{"compound": "Sr2H2O", "space_group": "P-3m1", "method": "a calculation of effective masses (r2SCAN on HSE06's structure, without spin-orbit coupling)", "electron DOS mass [m_e]": 1.97, "hole DOS mass [m_e]": 0.73, "direction-averaged hole mass [m_e]": 0.76, "minimum energy separation to the next conduction band for states near the CBM [eV]": 2.43, "m*e along the lightest axis [m_e]": 0.77, "m*e along the heaviest axis [m_e]": 0.99}